Computed values

MgPo in #216 | HSE06+D3 | magnetic moment: 0.00 μ_B/atom
Y$_3$Co$_2$In in #123 | DFT (r2SCAN) | interband ε$_2$ at 0.5 eV: 23 | interband ε$_2$ at 0.75 eV: 26 | interband ε$_2$ at 1 eV: 14 | interband ε$_2$ at 1.25 eV: 13 | interband ε$_2$ at 1.5 eV: 14 | interband ε$_2$ at 2 eV: 18
Sr$_3$Ir$_2$Sb$_3$ in #63 | r2SCAN+rVV10 | Re(ε) at 633 nm: 2.0 | imaginary part of the relative permittivity at 633 nm: 10
YZrF$_7$ in #4 | DFT (r2SCAN) (remark: signs depend on the cell's orientation) | second-order non-linear optical coefficient d22: -0.06 pm/V | second-order non-linear optical coefficient d14: -0.03 pm/V | second-order non-linear optical coefficient d16: 0.02 pm/V | second-order non-linear optical coefficient d23: -0.01 pm/V
SrCaPb$_2$Te$_4$ in #74, ordered Imma structure with 62% unlike-atom pairs | DFT (r2SCAN) | average volume per atom: 35.2 Å^3/atom
luzonite-type InGa$_3$P$_4$ in #215, Ga vacancy, under the most favorable growth conditions for the defect | r2SCAN with HSE06 band edges (remark: further charges may be stable) | defect formation energy at the valence band maximum (q = +3): 1.68 eV | defect formation energy at the valence band maximum (q = +2): 2.04 eV | defect formation energy at the valence band maximum (q = +1): 2.04 eV | defect formation energy at the valence band maximum (q = 0): 3.11 eV | defect formation energy at the valence band maximum (q = -1): 4.11 eV | defect formation energy at the valence band maximum (q = -2): 5.04 eV
LiAg$_2$VS$_4$ in #31 | DFT (r2SCAN) | r2SCAN-calculated ε$_{inf}$: 8.42
Mn2CoSn in Imm2, (103) surface | DFT (r2SCAN) | surface energy σ: 1.12 J m⁻²
BaZrO3 in R-3c, La on Ba's site | r2SCAN with HSE06 band edges (remark: further charges may be stable) | number of singly occupied orbitals in the +1 charge state: 0.00 | number of singly occupied orbitals in the 0 charge state: 1
film of YSi (111) (Cmcm) on InSb (110) (F$\bar{4}$3m) | r2SCAN+rVV10 (remark: this method failed a lab check: work of separation) | interface separation energy: 1.11 J m⁻²
Hf$_2$MnRu in #123 | DFT (r2SCAN) | electronic density of states at the Fermi level N(E$_F$): 0.62 per eV per atom
CaPd(BO$_3$)$_2$ in #148, positive charge carriers (holes) | r2SCAN + spin-orbit coupling | Seebeck coefficient S at T = 300 K and doping concentration 1e+18 cm⁻³: 757 uV/K | Seebeck coefficient S at T = 300 K and doping concentration 1e+19 cm⁻³: 559 uV/K | Seebeck coefficient S at T = 300 K and doping concentration 1e+20 cm⁻³: 362 uV/K | Seebeck coefficient S at T = 300 K and doping concentration 1e+21 cm⁻³: 170 uV/K
RbNaNpO$_4$ in #107 | DFT (r2SCAN) | electron band mass: 2.30 m0
zinc blende InAs in #216, substitutional Hf on the In site | DD-RSH-CAM (remark: further charges may be stable) | (0/1+) charge transition level above the VBM: 0.47 eV | (0/1+) charge transition level below the CBM: 0.00 eV
scheelite-type CaMoO4 in I41/a | rVV10 | a-axis lattice constant: 5.258 Å | lattice parameter c: 11.457 Å; vs experiment: a = 5.226, c = 11.43 Å (scheelite, 298 K, X-ray diffraction)
ScRhGa$_5$ in #123 | DFT (r2SCAN) | heat of formation: -0.58 eV per atom